* GaNbO4 (C2/m): HSE06+BSE exciton binding energy (lowest direct state) 1.203 eV, energy of the first bright exciton 4.481 eV, refractive index at 589 nm including excitonic effects 2.096
* MgB2GeO6 (R-3), at 4 GPa: HSE06+BSE exciton binding energy (lowest direct state) 0.876 eV, energy of the first bright exciton 6.173 eV, threshold energy for strong absorption (10 per micrometer) 6.045 eV, reflectivity at 589 nm 8.631 %, index of refraction n for 589 nm light 1.832